DFT results

Hf3N2 (R-3c) by r²SCAN -> unit cell volume (hexagonal axes, Z = 6) 414.9 Å³, volume per atom 13.83 Å³
intermetallic LuThBi (I4/mmm, No. 139) by r2SCAN+rVV10 -> unit-cell volume (12 atoms) 350.4 Å³
intermetallic MnFePdNi5 (P4/mmm, No. 123) by GGA-PBEsol -> unit-cell volume (Z = 1) 90.74 Å³, volume per atom 11.34 Å³
RbScO2 (P63/mmc) by GGA-PBE -> unit cell volume 119.8 Å³, number of atoms in the cell 8, volume per atom 14.97 Å³
magnesium aluminum zirconium oxide (MgAl2ZrO6) (P4/mmm, No. 123) by GGA-PBEsol -> volume of the conventional unit cell (Z = 1) 95.03 Å³, volume per atom 9.503 Å³
Be2ZnCd2SSe4 (Cm, No. 8) by GGA-PBEsol -> unit cell volume 428.8 Å³, number of formula units Z 2
lanthanum ruthenium hydride (LaRuH5) (Immm, No. 71) by r²SCAN -> unit cell volume (28 atoms) 288.7 Å³
manganese metasilicate clinopyroxene by LAK -> volume of the unit cell 468.8 Å³, number of formula units Z 8, volume per atom 11.72 Å³
Ti3ZnIn2 (P4/mmm) by HSE03 -> conventional cell volume 106.7 Å³, number of atoms in the cell 6, volume per atom 17.78 Å³
Sn3SiGe (Pm, No. 6) by PET-OMat-S (machine-learned potential) -> unit cell volume 609.5 Å³, number of formula units Z 4
NaZr3AsS4 (P3m1, No. 156) by r2SCAN+rVV10 -> volume of the conventional unit cell (9 atoms) 188.0 Å³
tantalum gallium boride (Ta3GaB4) (Pmmm, No. 47) by r²SCAN -> cell volume V (8 atoms) 86.24 Å³, volume per atom 10.78 Å³
tungsten molybdenum silicide (W2MoSi6) (C222, No. 21) by GGA-PBE -> unit-cell volume 245.2 Å³, number of atoms in the cell 18
calcium palladium silicide (CaPdSi) (P21/c, No. 14) by GGA-PBEsol -> unit cell volume (Z = 4) 228.5 Å³
Cu2Ga2S3Se (C2) by GGA-PBEsol -> volume of the conventional unit cell 309.1 Å³, number of atoms in the cell 16
titanium molybdenum germanide (TiMoGe4) (F222, No. 22) by PET-OMAD-S (machine-learned potential) -> unit cell volume (24 atoms) 363.0 Å³
half-Heusler HoNiSb by HSE06+D3 -> unit cell volume 235.6 Å³, number of atoms in the cell 12, volume per atom 19.63 Å³
Ge7C (P-43m, No. 215) by r²SCAN -> unit cell volume 158.1 Å³, number of formula units Z 1
SrLa2Te4 (I-42d) by r2SCAN+rVV10 -> volume of the unit cell 925.4 Å³, number of atoms in the cell 28
MnSb (P63/mmc) by GGA-PBEsol -> unit-cell volume 75.17 Å³, number of atoms in the cell 4, volume per atom 18.79 Å³
TiSe2I2 (C2/m, No. 12) by r2SCAN+D3(BJ) -> unit cell volume 603.5 Å³, number of atoms in the cell 20
intermetallic MgPd4Cd3 (I4/mmm, No. 139) by r²SCAN -> volume of the unit cell 265.8 Å³, number of formula units Z 2
germanium phosphide (GeP) (P-3m1, No. 164) by r2SCAN+D3(BJ) (remark: doubtful: it relaxed to a cell whose proportions differ from the given one's by over 8%) -> cell volume (4 atoms) 86.81 Å³, volume per atom 21.70 Å³
B2 YZn (Pm-3m, No. 221) by GGA-PBE -> cell volume V (Z = 1) 45.48 Å³